Computed values

r²SCAN+D3(BJ) run on Co2S (space group Cmcm) finished: unit cell volume = 162.2 Å³, number of formula units Z = 4
DFT-PBE run on CoAl (space group P-6m2) finished: cell volume V = 24.54 Å³, number of atoms in the cell = 2, volume per atom = 12.27 Å³
HSE12s run on lanthanum gallium antimonide LaGa2Sb (space group #123) finished: cell volume V = 96.76 Å³, number of formula units Z = 1
DFT-PBEsol run on Zr2NbVW2 (space group C2/m) finished: volume of the unit cell (12 atoms) = 215.1 Å³
DFT-r2SCAN run on Ce3O2N2Te (space group #115) finished: volume of the conventional unit cell (8 atoms) = 142.9 Å³
PBE+D3(BJ) run on P5Br2 (space group #166) finished: unit cell volume (hexagonal axes) = 399.2 Å³, number of formula units Z = 3
r²SCAN+rVV10 run on potassium sodium selenide KNaSe (space group #62) finished: unit-cell volume (Z = 4) = 328.6 Å³
SevenNet-0 (machine-learned potential) run on zinc scandium aluminum oxide Zn2ScAl3O8 (space group #166) finished: cell volume (hexagonal axes, 42 atoms) = 434.2 Å³
DFT-r2SCAN run on Cu2GeTeS2 (space group Cc) finished: cell volume (24 atoms) = 499.9 Å³
DFT-r2SCAN run on SrIrAgGe (space group P4/nmm) finished: conventional cell volume (8 atoms) = 183.4 Å³
rev-vdW-DF2 run on MgIn2Se4 (space group Fd-3m) finished: conventional cell volume = 1474 Å³, number of atoms in the cell = 56
DFT-r2SCAN run on Mg2Ni3Al intermetallic (space group #166) finished: volume of the unit cell (hexagonal axes) = 243.9 Å³, number of formula units Z = 3
DFT-HSE06 run on In2GeSe (space group #122) finished: unit cell volume (16 atoms) = 474.9 Å³
DFT-r2SCAN run on lead hafnium tin oxide Pb2HfSnO6 (space group #107) finished: volume of the unit cell = 278.6 Å³, number of atoms in the cell = 20
DFT-PBEsol run on TiTaCo (space group Fmmm) finished: unit cell volume (Z = 8) = 350.4 Å³
MACE-MPA-0 (machine-learned potential) run on HfTaCr4 intermetallic (space group #216) finished: unit cell volume (Z = 4) = 349.0 Å³, volume per atom = 14.54 Å³